DFT results

monoclinic CaMgBr₄ [C2/m] was studied in r2SCAN+rVV10 shifted to the HSE06 gap, where its refractive index at 589 nm for light polarized almost perpendicular to the bc plane equals 1.82, its index of refraction for b-polarized light (589 nm) equals 1.85 and its n (λ = 589 nm, E at 5° to c) equals 1.86.

monoclinic C₅H₆S₄ [C2/c] was studied in r2SCAN+rVV10 shifted to the HSE06 gap, where its n (λ = 589 nm, E at 26° to c) equals 2.10, its index of refraction for b-polarized light (589 nm) equals 2.11 and its real part of the refractive index at 589 nm with the electric field 32° off the a axis equals 2.63.

trigonal BaScIrO₆ [P312] was studied in r2SCAN shifted to the HSE06 gap, where its refractive index at 589 nm (E ⊥ c) equals 2.47 and its refractive index along the c axis at 589 nm equals 2.43.

Na2CuMgBr5 [Cmc21] was studied in r2SCAN+rVV10 shifted to the HSE06 gap, where its na(589 nm) equals 1.86, its index of refraction for b-polarized light (589 nm) equals 1.85 and its refractive index along the c axis at 589 nm equals 1.85.